Q: What does r²SCAN give for orthorhombic Ca2AgSbS4 in Fmm2?
A: The frequency of the most intense Raman mode is 287 cm⁻¹, the area % of the strongest Raman peak is 42, the scattering efficiency of the strongest Raman line is 22000 ×10⁻⁹ per cm per sr, the total Raman scattering efficiency is 54000 ×10⁻⁹ per cm per sr and the average electronic dielectric constant is 8.03.

Task: estimate the r2SCAN+rVV10 and r2SCAN result for Zn2AuGaTe4 in I-42m.
Answer: frequency of the most intense Raman mode 140 cm⁻¹, area % of the strongest Raman peak 60, scattering efficiency of the strongest Raman line 8600 ×10⁻⁹ per cm per sr, total Raman scattering efficiency 14000 ×10⁻⁹ per cm per sr and average electronic dielectric constant 10.37

Task: estimate the r²SCAN result for chalcopyrite AgGaS2.
Answer: frequency of the most intense Raman mode 289 cm⁻¹, area % of the strongest Raman peak 60, scattering efficiency of the strongest Raman line 2400 ×10⁻⁹ per cm per sr, total Raman scattering efficiency 4000 ×10⁻⁹ per cm per sr and average electronic dielectric constant 6.24
When it is measured, the electronic permittivity is 5.7 (chalcopyrite).

Q: What does r²SCAN give for Ag3ZrF7 in Cm?
A: The frequency of the most intense Raman mode is 546 cm⁻¹, the area % of the strongest Raman peak is 19, the scattering efficiency of the strongest Raman line is 43 ×10⁻⁹ per cm per sr, the total Raman scattering efficiency is 230 ×10⁻⁹ per cm per sr and the average electronic dielectric constant is 2.95.

Q: What does r²SCAN give for cubic Cu6ZrWS8 in F-43m?
A: The frequency of the most intense Raman mode is 439 cm⁻¹, the area % of the strongest Raman peak is 28, the scattering efficiency of the strongest Raman line is 1400 ×10⁻⁹ per cm per sr, the total Raman scattering efficiency is 4900 ×10⁻⁹ per cm per sr and the average electronic dielectric constant is 6.14.

Q: What does r²SCAN give for triclinic Cu2WO4 in P-1?
A: The frequency of the most intense Raman mode is 928 cm⁻¹, the area % of the strongest Raman peak is 38, the scattering efficiency of the strongest Raman line is 7600 ×10⁻⁹ per cm per sr, the total Raman scattering efficiency is 20000 ×10⁻⁹ per cm per sr and the average electronic dielectric constant is 6.47.

Task: estimate the r²SCAN result for orthorhombic RbSb(SO4)F2 in Pna21.
Answer: frequency of the most intense Raman mode 958 cm⁻¹, area % of the strongest Raman peak 12, scattering efficiency of the strongest Raman line 46 ×10⁻⁹ per cm per sr, total Raman scattering efficiency 370 ×10⁻⁹ per cm per sr and average electronic dielectric constant 2.66

Q: What does r2SCAN+rVV10 and r2SCAN give for In2GeTe4 in I-4?
A: The frequency of the most intense Raman mode is 113 cm⁻¹, the area % of the strongest Raman peak is 56, the scattering efficiency of the strongest Raman line is 57000 ×10⁻⁹ per cm per sr, the total Raman scattering efficiency is 100000 ×10⁻⁹ per cm per sr and the average electronic dielectric constant is 10.83.